Computed values

fully quasi-harmonic phonons in HSE06 (with r²SCAN's k-mesh correction) run on MnP-type NiSi finished: mean linear thermal expansivity at T = 300 K from fully quasi-harmonic HSE06 phonons = 9.8 ppm/°C; vs observed: NiSi (Pnma): linear thermal expansion coefficient = 12 10⁻⁶/K (approximate average for polycrystalline thin film)